(N3S4)(HSO4) (space group P1) by r2SCAN meta-GGA => volume of the conventional unit cell (Z = 1) 216.7 Å³
AlVO4 (space group Cmcm) by r2SCAN meta-GGA => volume of the conventional unit cell (24 atoms) 258.1 Å³, volume per atom 10.76 Å³